First-principles data

We ran DFT-PBEsol on Ba4ZnCd [P4/mmm, No. 123] (periodic 1/1 multilayer) and found that its atomic volume is 41.9 Å³ per atom.
When Be2PN3 [Cmc21, No. 36] (P = 10 GPa) is calculated with r2SCAN+D4, the min. optical phonon freq. at Γ (imag. as negative) is 334.8 cm-1, the average high-frequency dielectric constant is 4.326 and the directionally averaged long-wavelength refractive index is 2.080.